First-principles data

At the r2SCAN level, Cu2ZnSiTe2S2 in No. 42 (at 300 K) shows a lattice thermal conductivity (a) of 4.9 W/(m K), a lattice thermal conductivity (b) of 5.8 W/(m K) and a lattice thermal conductivity (c) of 4.3 W/(m K).
At the r2SCAN+rVV10 level, ordered Hf0.5Ti0.5S2(100) surface in No. 12 (terminated by 2 S over HfTi) shows a cleavage energy of 21.1 meV/Å² and a tensile surface stress averaged over directions of 0.0 N/m.
At the G0W0@r2SCAN level, Ag2BeGeS4 in I-4 shows a calculated excess of the least direct gap over the band gap by G0W0, before the exciton of 0.00 eV.
According to r2SCAN, Fe5Zn3 in No. 65 has a net magnetic moment of 1.61 μB/atom.
At the r2SCAN level, Ta3B2(211) surface in No. 127 shows a surface energy of 3.44 J/m2.
At the r2SCAN, for the best-conducting or the mean polarisation level, LaAu3Si2 in No. 63 (remark: above a zero of ε1 at 1.70 eV that is too damped to count) shows an energy of the lowest plasmon for the best-conducting or the mean polarisation of 13.27 eV.
At the r2SCAN+rVV10 level, Rb2HgBr in No. 63 shows a plasma frequency of 2.59 eV, a rms Fermi velocity of 5.06 ×10⁵ m/s, a resistivity times mean free path of 41.6 ×10⁻¹⁶ Ω m², a lowest plasma frequency of 0.60 eV, a highest plasma frequency of 3.71 eV and a resistivity times mean free path along best axis of 21.9 ×10⁻¹⁶ Ω m².
According to r2SCAN+rVV10, C16H24Br4N2Zn in No. 1 has a mean electron effective mass of 9.90 m_e.
At the r2SCAN+rVV10 level, ordered Ba0.2Sr0.8S in No. 71 (at 600 K) shows a lattice thermal conductivity within one 100 nm grain (a) of 2.4 W/(m K), a lattice thermal conductivity within one 100 nm grain (b) of 2.2 W/(m K) and a lattice thermal conductivity within one 100 nm grain (c) of 1.7 W/(m K).
According to HSE06, MnSnS4 in No. 10 (+4.5% shear strain between [010] and [001]) has a net magnetic moment of 0.50 μB/atom.
At the r2SCAN level, TiMnGa2 in No. 123 shows a nearest neighbours (Mn–Ga) of 2.69 Å and a nearest neighbours (Ti–Ti) of 2.79 Å.
At the r2SCAN+rVV10 shifted to the HSE06 gap level, C8H12N2O3 in No. 4 shows a refractive index at long wavelengths of 1.65, an electronic permittivity of 2.72, a refractive index at 589 nm of 1.66, a birefringence at long wavelengths of 0.089, a birefringence at 589 nm of 0.093 and a Abbe number of 69.
According to LDA, Ga4Si2TeSe in I-4 (at 4 GPa) has a calculated band gap of 0.56 eV.
At the r2SCAN level, rutile-type iridium(IV) oxide shows a shear modulus of 109 GPa, a Young's modulus of 290 GPa, a Poisson ratio of 0.34, a density of 11.7 g/cm³, a hydrostatic bulk modulus of 292 GPa and a universal anisotropy index of 3.4. In experiments on IrO2 (P42/mnm), the density is 11.655 g/cm³.
According to PBEsol, ordered Ba0.2Ca0.8Te(100) surface in No. 12 (13.1 Å film) has a calculated smallest direct gap of 1.234 eV.
According to r2SCAN+rVV10, CuIn4AlSe8 in No. 111 has an elastic constant (C11) of 53.5 GPa, an elastic constant (C12) of 30.0 GPa, an elastic constant (C13) of 30.7 GPa, an elastic constant (C33) of 52.4 GPa, an elastic constant (C44) of 26.9 GPa and an elastic constant (C66) of 28.6 GPa.
At the HSE06+SOC level, conduction electrons in CdSe (cadmium(II) selenide) in No. 160 shows a highest power factor over relaxation time (300 K) of 1.3 ×10¹⁰ W/(m K² s), a highest power factor over relaxation time (600 K) of 3.7 ×10¹⁰ W/(m K² s) and a highest power factor over relaxation time (900 K) of 6.6 ×10¹⁰ W/(m K² s).
At the HSE06 level, VCu in P4/mmm shows a volume of 12.4 Å³/atom.
According to optB88-vdW, Fe5Ir7 in No. 65 (remark: not the ground state) has a density of states within about 0.4 eV of the Fermi level of 1.237 states/eV per atom, a spin polarisation near the Fermi level of -2.87 % and a largest spin moment on one atom of 2.402 μB.
According to r2SCAN, Sc6ZnBi2 in No. 189 has a states at Fermi level with spin-orbit coupling of 0.48 per eV per atom.
According to r2SCAN, TlNbO(P2O7) in No. 14 has a mean Bader charge (Tl) of 0.86 e, a mean Bader charge (Nb) of 2.92 e, a mean Bader charge (P) of 3.89 e and a mean Bader charge (O) of -1.45 e.
According to r2SCAN+rVV10, ordered MoTe1.5Se0.5 in No. 160 has a shear modulus of 29 GPa and a Young's modulus of 70 GPa.
At the r2SCAN+rVV10 level, Cs2Hg2PdCl8 in C2/m shows an electron mass (along b) of 0.99 m_e and an electron mass (at 4° from the normal to the bc plane) of 27 m_e.
According to HISS, KYSSe in No. 160 has a lowest optical phonon at the zone centre (negative if imaginary) of 102.2 cm⁻¹.
At the r2SCAN level, Eu2(CN2)Br2 in No. 12 shows a nearest neighbours (C–N) of 1.23 Å, a nearest neighbours (Eu–N) of 2.60 Å and a nearest neighbours (Eu–Br) of 3.10 Å.
According to r2SCAN, MnPt2Sn4 in No. 166 has a bulk modulus of 94 GPa.
At the r2SCAN level, ordered Ga0.5Al0.5P(001) surface in No. 115 (terminated by a half-occupied layer of Ga over P, from the bulk band edges) shows a surface electron affinity of 3.48 eV.
According to r2SCAN shifted to the HSE06 gap, K2IrO4 in No. 12 has a refractive index at 589 nm (at 13° from a) of 1.89, a refractive index at 589 nm (at 4° from b) of 2.34 and a refractive index at 589 nm (at 15° from c) of 2.67.
According to HSE06+BSE, N3Cl (chlorine azide) in No. 36 (at 4 GPa) has a binding energy of the lowest direct exciton of 2.566 eV and an energy of the lowest bright exciton of 2.801 eV.
At the r2SCAN level, CaTiPt2Ga2 in P-3m1 shows a field gradient Vzz (Ca) of -2.24 ×10²¹ V/m², a field gradient's asymmetry (Ca) of 0.00, a quadrupole coupling size (Ca) of 2.21 MHz, a highest NQR line (Ca) of 0.474 MHz, a field gradient Vzz (Ti) of 1.66 ×10²¹ V/m² and a field gradient's asymmetry (Ti) of 0.00.
At the r2SCAN+rVV10 level, Rh(110) with a PdHg(110) overlayer shows a work of separation of 3.03 J/m², a shortest distance across of 2.52 Å and a contact potential of -0.10 eV.
According to r2SCAN+rVV10, ordered Hg0.5Cd0.5Te(100) surface in No. 115 (terminated by a half-occupied layer of HgTe over CdTe) has a calculated gap at face of 0.30 eV.